PBEsol gives In2AlSb3 (Imm2, orthorhombic) a unit cell volume (Z = 2) of 392.5 Å³.